Q: What does r²SCAN give for Al3IrTi2 [No. 194]?
A: The net magnetic moment μ is 0.39 Bohr magnetons per atom.

Task: estimate the HLE16 result for MnBaNa2P2O8 [No. 164].
Answer: net magnetic moment μ 0.36 Bohr magnetons per atom

Task: estimate the r²SCAN result for CrCs2ClBr5 [No. 107] (under biaxial strain of +1.2% in the (001) plane).
Answer: net magnetic moment μ 0.24 Bohr magnetons per atom

Task: estimate the r2SCAN+rVV10 result for WK3S4 [No. 62].
Answer: net magnetic moment μ 0.00 Bohr magnetons per atom

Task: estimate the r2SCAN+U result for Ir3NiO6 [No. 10].
Answer: net magnetic moment μ 0.16 Bohr magnetons per atom

Q: What does LDA give for PdPt4Fe [No. 123] (moments aligned ↑↑↓)?
A: The net magnetic moment μ is 0.15 Bohr magnetons per atom.

Task: estimate the r²SCAN result for Ir4NiCo4 [No. 139].
Answer: net magnetic moment μ 0.00 Bohr magnetons per atom

Task: estimate the r²SCAN result for Sn3CuZr5 [No. 193].
Answer: net magnetic moment μ 0.00 Bohr magnetons per atom

Task: estimate the r2SCAN+U result for FeS2O6 [P-1].
Answer: net magnetic moment μ 0.00 Bohr magnetons per atom

Q: What does r2SCAN+U give for Fe2SrBa2O6 [No. 139]?
A: The net magnetic moment μ is 0.00 Bohr magnetons per atom.

Q: What does r²SCAN give for NiUAs2 [No. 129]?
A: The net magnetic moment μ is 0.00 Bohr magnetons per atom.

Q: What does r2SCAN+rVV10 give for Cs2Cu2PaSe4 [C2/m]?
A: The net magnetic moment μ is 0.00 Bohr magnetons per atom.